DFT results

## tetragonal Cu4LaAsP2 (P4/nmm, no. 129), neutral phosphorus-on-copper antisite defect, 32-atom cell
r²SCAN results
average outward movement of the atoms coordinating the defect site: 0.119 angstrom
displacement d_max of the most displaced host atom: 0.370 angstrom

## cubic ZnMg3O4 (P-43m, no. 215), neutral missing oxygen atom, 32-atom cell
r²SCAN results
average outward movement of the atoms coordinating the defect site: -0.047 angstrom
displacement d_max of the most displaced host atom: 0.277 angstrom

## trigonal Zn4Hg3CdS8 (P3m1, no. 156), neutral missing zinc atom (site 4 of 4), 48-atom cell
r²SCAN results
average outward movement of the atoms coordinating the defect site: -0.010 angstrom
displacement d_max of the most displaced host atom: 0.277 angstrom

## Sc2IrCu (P4/mmm), neutral Sc-on-Ir antisite, 32-atom cell
r²SCAN results
average outward movement of the atoms coordinating the defect site: 0.121 angstrom
displacement d_max of the most displaced host atom: 0.152 angstrom

## tetragonal AlCuCa (I4/mmm, no. 139), neutral missing calcium atom, 30-atom cell
r²SCAN results
average outward movement of the atoms coordinating the defect site: -0.103 angstrom
displacement d_max of the most displaced host atom: 0.270 angstrom

## monoclinic Sc4GeO8 (C2/m, no. 12), neutral missing scandium atom (4-fold site), 26-atom cell
r²SCAN results
remark: doubtful
average outward movement of the atoms coordinating the defect site: 0.356 angstrom
displacement d_max of the most displaced host atom: 1.140 angstrom

## monoclinic ZnCd2MgO4 (C2/m, no. 12), neutral cadmium-on-zinc antisite defect, 32-atom cell
HSE results
average outward movement of the atoms coordinating the defect site: 0.107 angstrom
displacement d_max of the most displaced host atom: 0.116 angstrom

## Cu2MnGeS4 (Pmn21), neutral Cu-on-Ge antisite, 32-atom cell
r²SCAN results
average outward movement of the atoms coordinating the defect site: 0.018 angstrom
displacement d_max of the most displaced host atom: 0.089 angstrom

## GaAl6P3As4 (P-1), neutral Ga-on-Al antisite (next to 1 As and 5 P), 28-atom cell
r²SCAN results
average outward movement of the atoms coordinating the defect site: 0.038 angstrom
displacement d_max of the most displaced host atom: 0.048 angstrom

## tetragonal Au2Pd7Ta3 (I4/mmm, no. 139), neutral gold-on-palladium antisite defect (next to 2 Au, 6 Pd and 4 Ta), 24-atom cell
r²SCAN results
average outward movement of the atoms coordinating the defect site: 0.022 angstrom
displacement d_max of the most displaced host atom: 0.063 angstrom

## cubic Ni3CrTe4 (P-43m, no. 215), neutral missing tellurium atom, 32-atom cell
GGA-PBEsol results
average outward movement of the atoms coordinating the defect site: -0.470 angstrom
displacement d_max of the most displaced host atom: 0.702 angstrom

## Au6Cu (P4/mmm), neutral Au vacancy (10-fold site), 28-atom cell
r²SCAN results
average outward movement of the atoms coordinating the defect site: -0.144 angstrom
displacement d_max of the most displaced host atom: 0.629 angstrom

## Sr3NbFe2O9 (P-3m1), neutral Sr vacancy (site 2 of 2), 45-atom cell
r²SCAN results
average outward movement of the atoms coordinating the defect site: 0.086 angstrom
displacement d_max of the most displaced host atom: 0.096 angstrom

## tetragonal Cu4ScP2 (P4_2/mnm, no. 136), neutral missing scandium atom, 28-atom cell
r²SCAN results
average outward movement of the atoms coordinating the defect site: 0.005 angstrom
displacement d_max of the most displaced host atom: 0.087 angstrom